formula, space group, functional, remark, magnetic moment [μB per formula unit]
NaCa2Ta3O10, P21, r2SCAN, -, 0.00
La₂AuSi₃, Fmmm, r2SCAN, -, 0.00
ZrMnGe, I4/mmm, PBEsol+SOC, other calculations of this phase find no net moment, 1.73
MnPd5, Cmmm, r2SCAN+rVV10, -, 5.58